Calculated properties

tetragonal Zr2TaRh [P4/mmm] | r2SCAN | unit cell volume (Z = 1) 75.74 Å³